DFT results

formula; symmetry; theory; result
C9H11N3S2; P-1, No. 2; hybrid DFT (HSE06); "computed minimum direct energy gap 3.18 eV; bandgap calculated with spin–orbit coupling (SOC) 3.11 eV"
Y4SnAsSe2; P2/m, No. 10; r2SCAN+rVV10; "occupation n_4d per Y atom 2.0; occupation n_5s per Sn atom 1.3; band center ε_5s − EF of occupied Sn states -7.58 eV; occupation n_5p per Sn atom 3.2; band center ε_5p − EF of occupied Sn states -1.85 eV; occupation n_4s per As atom 1.5"